Simulation summary

Y2C3N6 (space group C2/m)
functional: r2SCAN
volume of the unit cell: 280.5 Å³
number of formula units Z: 2

Cd3SSe2 (space group P-3m1, no. 164)
functional: MACE-MPA-0 (machine-learned potential)
volume of the conventional unit cell: 136.3 Å³
number of formula units Z: 1
volume per atom: 22.72 Å³

LiSi2N3 (space group Cmc2_1, no. 36)
functional: LDA
cell volume: 228.8 Å³
number of atoms in the cell: 24

Ti6RuRh (space group I4/mmm, no. 139)
functional: PET-OMat-S (machine-learned potential)
unit cell volume: 254.3 Å³
number of atoms in the cell: 16

Mn2TiSn (space group Fm-3m, no. 225)
functional: r2SCAN
unit cell volume: 259.7 Å³
number of atoms in the cell: 16

KGeSb (space group P6_3mc, no. 186)
functional: PBEsol+D3
unit cell volume: 182.8 Å³
number of atoms in the cell: 6

Ca2Al3Ga5 (space group C222, no. 21)
functional: PET-OMAD-S (machine-learned potential)
volume of the conventional unit cell: 389.6 Å³
number of formula units Z: 2
volume per atom: 19.48 Å³

ordered In0.25Al0.75P (space group Pmm2, no. 25)
functional: LDA
unit-cell volume (8 atoms): 168.7 Å³

BaAg2GeSe4 (space group I-42m, no. 121)
functional: r2SCAN
unit cell volume (Z = 2): 430.2 Å³

CrPt9Sb2 (space group P4/mmm, no. 123)
functional: r2SCAN
unit cell volume (12 atoms): 193.0 Å³
volume per atom: 16.08 Å³

Ti4Ta3Nb4 (space group C2/m, no. 12)
functional: r2SCAN
unit-cell volume: 390.3 Å³
number of formula units Z: 2
volume per atom: 17.74 Å³

Pb6SSe4Te (space group P3m1, no. 156)
functional: PET-OMat-S (machine-learned potential)
volume of the conventional unit cell (Z = 1): 364.4 Å³

Ga6PNAs3Sb (space group Pm)
functional: PBEsol
unit cell volume: 249.6 Å³
number of atoms in the cell: 12

NaOsO3 (space group Pnma)
functional: r2SCAN+rVV10
unit-cell volume (Z = 4): 213.8 Å³

Hf8Ga2SiGe (space group P422, no. 89)
functional: BEEF-vdW
volume of the unit cell: 233.5 Å³
number of formula units Z: 1

Ni5(PO4)4 (space group P-1, no. 2)
functional: r2SCAN
volume of the conventional unit cell (Z = 1): 281.8 Å³